Simulation summary

CsNaMgO2 in C2/c was studied in r2SCAN, where its distance to the next valence band equals 0.00 eV.
LaPtZn2Ga in Imm2 was studied in r2SCAN, where its quadrupole coupling size (Ga) equals 16.9 MHz and its highest NQR line (Ga) equals 9.19 MHz.
Within r2SCAN+rVV10, C12H12N2O8S in P-1 is found to have an electron density of states mass of 7.0 m_e, an effective density of conduction states at 300 K of 4.7e+20 per cm³, a distance to the next conduction band of 0.11 eV, a hole density of states mass of 17 m_e, an effective density of valence states at 300 K of 1.7e+21 per cm³ and a distance to the next valence band of 0.07 eV.
Within r2SCAN+U, CoAl2O4 spinel is found to have a vibrational free energy (50 K) of 84 meV/atom, a vibrational free energy (100 K) of 83 meV/atom, a vibrational free energy (200 K) of 79 meV/atom, a vibrational free energy (298 K) of 69 meV/atom, a vibrational free energy (600 K) of 5 meV/atom and a vibrational free energy (1000 K) of -133 meV/atom.